formula	symmetry	functional	remark	result
Nb1 O24 P6 Sb3	R3	r2SCAN	signs depend on the cell's orientation	Pockels tensor component r11 (electronic part) 0.04 pm/V; Pockels tensor component r41 (electronic part) 0.00 pm/V; Pockels tensor component r51 (electronic part) -0.28 pm/V; Pockels tensor component r33 (electronic part) 0.66 pm/V; Pockels tensor component r13 (electronic part) -0.27 pm/V; Pockels tensor component r22 (electronic part) -0.22 pm/V
K2 O12 P4 Sr1	I4̄	r2SCAN	signs depend on the cell's orientation	Pockels tensor component r41 (electronic part) 0.03 pm/V; Pockels tensor component r63 (electronic part) 0.03 pm/V; Pockels tensor component r51 (electronic part) -0.17 pm/V; Pockels tensor component r13 (electronic part) -0.16 pm/V
delta-aluminum hydroxide	-	r2SCAN	signs depend on the cell's orientation	Pockels tensor component r41 (electronic part) 0.09 pm/V; Pockels tensor component r63 (electronic part) 0.09 pm/V; Pockels tensor component r52 (electronic part) 0.09 pm/V
Ga2 Se1 Si1	I4̄2d	r2SCAN	signs depend on the cell's orientation	Pockels tensor component r63 (electronic part) 3.47 pm/V; Pockels tensor component r41 (electronic part) 3.34 pm/V
AgGa5S8	P-42m	r2SCAN	signs depend on the cell's orientation	Pockels tensor component r41 (electronic part) 1.65 pm/V; Pockels tensor component r63 (electronic part) 1.65 pm/V
Al2 Mg1 Se3 Te1	P1	r2SCAN and r2SCAN+rVV10	signs depend on the cell's orientation	Pockels tensor component r41 (electronic part) -1.77 pm/V; Pockels tensor component r52 (electronic part) -1.78 pm/V; Pockels tensor component r63 (electronic part) -1.83 pm/V; Pockels tensor component r11 (electronic part) -0.51 pm/V; Pockels tensor component r53 (electronic part) -0.51 pm/V; Pockels tensor component r23 (electronic part) -0.57 pm/V
Ge1 In1 O6 Sb1	P4₂nm	r2SCAN	signs depend on the cell's orientation	Pockels tensor component r33 (electronic part) 0.17 pm/V; Pockels tensor component r13 (electronic part) -0.12 pm/V; Pockels tensor component r51 (electronic part) -0.11 pm/V
Ge2 S1 Se1	R3m	r2SCAN and r2SCAN+rVV10	signs depend on the cell's orientation	Pockels tensor component r33 (electronic part) 7.33 pm/V; Pockels tensor component r51 (electronic part) 0.37 pm/V; Pockels tensor component r22 (electronic part) -1.56 pm/V; Pockels tensor component r13 (electronic part) 0.29 pm/V
SrLa2ZrO6	R3	r2SCAN	signs depend on the cell's orientation	Pockels tensor component r13 (electronic part) -0.24 pm/V; Pockels tensor component r11 (electronic part) -0.29 pm/V; Pockels tensor component r51 (electronic part) -0.25 pm/V; Pockels tensor component r22 (electronic part) -0.01 pm/V; Pockels tensor component r33 (electronic part) 0.13 pm/V; Pockels tensor component r41 (electronic part) 0.00 pm/V